Computed values

Formula & Space group & Theory & Remark & Calculated E$_{gap}$ [eV] \\
\hline
CuHg$_{2}$GaTe$_{4}$ & I$\bar{4}$2m & LAK & doubtful: the gap is so narrow that the bands may be crossed or inverted & 0.1 \\
GeH$_{2}$I$_{2}$ & C2/m & HSE06 & - & 2.8 \\
HfTi$_{2}$Cr & Immm & HSE06 & - & 0.0 \\
C18H9N5 & P-1 & HSE06 & - & 2.2 \\